DFT results

[r2SCAN+rVV10] YCo2B2 (I4/mmm): unit cell volume = 116.4 Å³, number of atoms in the cell = 10
[PBEsol] PbSiC2 (R3m, rhombohedral): conventional cell volume (hexagonal axes) = 167.7 Å³, number of formula units Z = 3